Computed values

## Li₂TiN₂ (space group P3̄m1, #164)
r2SCAN results
unit-cell volume (Z = 1): 43.70 Å³

## La₂MgO₂Se₂ (space group P4₂/nmc, #137)
PBE results
unit-cell volume: 310.0 Å³
number of atoms in the cell: 14